r²SCAN gives double perovskite LiBa2OsO6 a shear modulus of 45.7 GPa, a Young's modulus of 118 GPa, a Poisson ratio of 0.29, a density of 7.10 g/cm³, a hydrostatic bulk modulus of 95.2 GPa and a universal anisotropy index of 1.2.
r²SCAN gives cubic La4MgIn12 (space group Im-3m) a shear modulus of 23.8 GPa, a Young's modulus of 62.2 GPa, a Poisson ratio of 0.31, a density of 7.09 g/cm³, a hydrostatic bulk modulus of 54.6 GPa and a universal anisotropy index of 0.18.
r²SCAN predicts that monoclinic NiCr2Se4 (space group C2/m) has a shear modulus of 43.1 GPa, a Young's modulus of 107 GPa, a Poisson ratio of 0.24, a density of 6.04 g/cm³, a hydrostatic bulk modulus of 68.8 GPa and a universal anisotropy index of 0.36.
r²SCAN predicts that tetragonal Cu5Te4 (space group P4mm) has a shear modulus of 19 GPa and a Young's modulus of 50 GPa.
r²SCAN gives Ba8Au3 (space group R-3) a shear modulus of 5.4 GPa, a Young's modulus of 14.3 GPa, a Poisson ratio of 0.32, a density of 5.20 g/cm³, a hydrostatic bulk modulus of 12.1 GPa and a universal anisotropy index of 2.7.
r2SCAN+rVV10 predicts that triclinic C10H28Cl4P4Si (space group P-1) has a shear modulus of 4.6 GPa, a Young's modulus of 12.1 GPa, a Poisson ratio of 0.32, a density of 1.46 g/cm³, a hydrostatic bulk modulus of 10.7 GPa and a universal anisotropy index of 2.3.
r²SCAN predicts that cubic GdPt3 (space group Pm-3m) has a shear modulus of 71.2 GPa, a Young's modulus of 189 GPa, a Poisson ratio of 0.33, a density of 17.6 g/cm³, a hydrostatic bulk modulus of 182 GPa and a universal anisotropy index of 0.27.
r²SCAN gives cubic Nb6ReAu (space group Pm-3) a shear modulus of 90 GPa and a Young's modulus of 237 GPa.
r2SCAN+rVV10 gives monoclinic C9H10O3 (space group P21) a shear modulus of 6.8 GPa, a Young's modulus of 17.2 GPa, a Poisson ratio of 0.27, a density of 1.40 g/cm³, a hydrostatic bulk modulus of 11.9 GPa and a universal anisotropy index of 1.3.
r²SCAN gives tetragonal CmSi2 (space group I41/amd) a shear modulus of 38.6 GPa, a Young's modulus of 101 GPa, a Poisson ratio of 0.31, a density of 8.66 g/cm³, a hydrostatic bulk modulus of 86.7 GPa and a universal anisotropy index of 0.50.
r²SCAN gives Y2Ga2Si (space group C2/m) a shear modulus of 50.8 GPa, a Young's modulus of 126 GPa, a Poisson ratio of 0.24, a density of 5.38 g/cm³, a hydrostatic bulk modulus of 80.0 GPa and a universal anisotropy index of 0.73.
r²SCAN predicts that tetragonal Cu3Au4Zn (space group I4/mmm) has a shear modulus of 26.5 GPa, a Young's modulus of 75.0 GPa, a Poisson ratio of 0.42, a density of 14.7 g/cm³, a hydrostatic bulk modulus of 151 GPa and a universal anisotropy index of 7.0.
r²SCAN gives orthorhombic PbCrPa2O8 (space group Cmmm) a shear modulus of 57.9 GPa, a Young's modulus of 154 GPa, a Poisson ratio of 0.33, a density of 8.31 g/cm³, a hydrostatic bulk modulus of 145 GPa and a universal anisotropy index of 2.5.
r²SCAN predicts that monoclinic Ba4Sr4Y4Al3SiO17N2F (space group Cm) has a shear modulus of 71 GPa and a Young's modulus of 176 GPa.
r²SCAN gives Zr2IrIn (space group P4/mmm) a shear modulus of 67.5 GPa, a Young's modulus of 173 GPa, a Poisson ratio of 0.28, a density of 10.2 g/cm³, a hydrostatic bulk modulus of 129 GPa and a universal anisotropy index of 0.07.
r2SCAN+rVV10 predicts that LaMg3Bi3 (space group R-3) has a shear modulus of 23.9 GPa, a Young's modulus of 59.0 GPa, a Poisson ratio of 0.23, a density of 6.18 g/cm³, a hydrostatic bulk modulus of 36.9 GPa and a universal anisotropy index of 0.25.
r²SCAN predicts that tetragonal FeRh2Ir5 (space group I4/mmm) has a shear modulus of 182 GPa, a Young's modulus of 459 GPa, a Poisson ratio of 0.26, a density of 18.3 g/cm³, a hydrostatic bulk modulus of 318 GPa and a universal anisotropy index of 0.34.
r2SCAN+U gives triclinic CoInF6 (space group P-1) a shear modulus of 28.5 GPa, a Young's modulus of 64.6 GPa, a Poisson ratio of 0.13, a density of 4.57 g/cm³, a hydrostatic bulk modulus of 24.4 GPa and a universal anisotropy index of 4.3.
r²SCAN gives tetragonal MgMnCo2C (space group P4/mmm) a shear modulus of 88.8 GPa, a Young's modulus of 217 GPa, a Poisson ratio of 0.22, a density of 5.95 g/cm³, a hydrostatic bulk modulus of 131 GPa and a universal anisotropy index of 0.26.
r²SCAN gives HfZrSnC (space group P-6m2) a shear modulus of 90.1 GPa, a Young's modulus of 223 GPa, a Poisson ratio of 0.24, a density of 9.39 g/cm³, a hydrostatic bulk modulus of 142 GPa and a universal anisotropy index of 0.07.
r²SCAN gives Bi2MgRhO6 (space group P21/c) a shear modulus of 65.2 GPa, a Young's modulus of 163 GPa, a Poisson ratio of 0.25, a density of 8.71 g/cm³, a hydrostatic bulk modulus of 107 GPa and a universal anisotropy index of 0.16.
r2SCAN+rVV10 gives BAsSe4 (space group I-4) a shear modulus of 19.0 GPa, a Young's modulus of 47.2 GPa, a Poisson ratio of 0.24, a density of 4.67 g/cm³, a hydrostatic bulk modulus of 28.9 GPa and a universal anisotropy index of 2.6.
r²SCAN predicts that Mg3Rh3Sn (space group R-3m) has a shear modulus of 68.1 GPa, a Young's modulus of 172 GPa, a Poisson ratio of 0.26, a density of 6.97 g/cm³, a hydrostatic bulk modulus of 118 GPa and a universal anisotropy index of 0.08.
When ThSi2 (I41/amd) is measured, the density is 7.79 g/cm³ (α, tetragonal, theoretical density). r²SCAN gives alpha-ThSi2 a shear modulus of 45.0 GPa, a Young's modulus of 119 GPa, a Poisson ratio of 0.32, a density of 7.77 g/cm³, a hydrostatic bulk modulus of 111 GPa and a universal anisotropy index of 0.41.